Calculated properties

AgCaSeBr (R$\bar{3}$m)
functional: r2SCAN+rVV10
distance to the next valence band: 0.00 eV

C$_{8}$H$_{8}$AgF$_{3}$N$_{4}$O$_{3}$S (P$\bar{1}$)
functional: r2SCAN+rVV10
distance to the next valence band: 0.48 eV

ScCuCs$_{2}$Cl$_{6}$ (Fm$\bar{3}$m)
functional: r2SCAN+rVV10
distance to the next valence band: 0.00 eV

lithium tetrabromozincate (Pnma)
functional: DFT (r2SCAN)
distance to the next valence band: 0.00 eV

Cs2NaTlCl4 (P2/m)
functional: r2SCAN+rVV10
distance to the next valence band: 1.05 eV

C$_{13}$H$_{17}$BrO$_{5}$S (P2$_{1}$)
functional: r2SCAN+rVV10
distance to the next valence band: 0.06 eV

silver bichromate (P$\bar{1}$)
functional: DFT (r2SCAN)
distance to the next valence band: 0.09 eV

Ag$_{5}$YS$_{4}$ (Immm)
functional: DFT (r2SCAN)
distance to the next valence band: 0.09 eV

AlMgKF$_{6}$ (Imma)
functional: DFT (r2SCAN)
distance to the next valence band: 0.00 eV

ErLiF$_{4}$ (I4$_{1}$/a)
functional: DFT (r2SCAN)
distance to the next valence band: 0.00 eV

Rb$_{2}$Ge$_{2}$Se$_{5}$ (C2/c)
functional: r2SCAN+rVV10
distance to the next valence band: 0.00 eV

beta-ZnPrPO (R$\bar{3}$m)
functional: DFT (r2SCAN)
distance to the next valence band: 0.00 eV

WGaAcO6 (P312)
functional: DFT (r2SCAN)
distance to the next valence band: 0.07 eV

SrMgF4 (P21/c)
functional: DFT (r2SCAN)
distance to the next valence band: 0.00 eV

LiMg2ReH6 (R-3m)
functional: DFT (r2SCAN)
distance to the next valence band: 0.04 eV

AgTlTeCl$_{6}$ (P312)
functional: r2SCAN+rVV10
distance to the next valence band: 0.15 eV

ordered AgTe$_{0.5}$Se$_{0.5}$S (Cc)
functional: r2SCAN+rVV10
distance to the next valence band: 0.02 eV

AsPS3 (Ima2)
functional: r2SCAN+rVV10
distance to the next valence band: 0.20 eV

BaTeS$_{2}$O$_{8}$ (C2/m)
functional: DFT (r2SCAN)
distance to the next valence band: 1.81 eV

CaIn2S4 (P4122)
functional: DFT (r2SCAN)
distance to the next valence band: 0.00 eV

C$_{13}$H$_{12}$FNO$_{4}$ (P$\bar{1}$)
functional: r2SCAN+rVV10
distance to the next valence band: 0.01 eV

ordered Mg$_{0.5}$Hg$_{0.5}$Se (I$\bar{4}$2d)
functional: r2SCAN+rVV10
distance to the next valence band: 0.00 eV

ScTlCl$_{4}$ (P2/c)
functional: r2SCAN+rVV10
distance to the next valence band: 0.19 eV

C12H10AgN3O5 (C2)
functional: r2SCAN+rVV10
distance to the next valence band: 0.23 eV

NpTl$_{3}$Rb$_{2}$S$_{6}$ (C2/m)
functional: r2SCAN+rVV10
distance to the next valence band: 0.05 eV

strontium niobium oxynitride (Ima2)
functional: DFT (r2SCAN)
distance to the next valence band: 0.80 eV

K8Sb2Po (Immm)
functional: r2SCAN+rVV10
distance to the next valence band: 0.00 eV

AlGaBaS$_{4}$ (P4/nbm)
functional: r2SCAN+rVV10
distance to the next valence band: 0.00 eV

AuFrS$_{2}$ (Cmcm)
functional: r2SCAN+rVV10
distance to the next valence band: 0.02 eV

Sn$_{2}$Ba$_{5}$As$_{6}$ (Pbam)
functional: r2SCAN+rVV10
distance to the next valence band: 0.00 eV

MgNb2Rh3Sb3 (Cc)
functional: DFT (r2SCAN)
distance to the next valence band: 0.06 eV

MgPb$_{3}$Cl$_{8}$ (R$\bar{3}$m)
functional: r2SCAN+rVV10
distance to the next valence band: 0.02 eV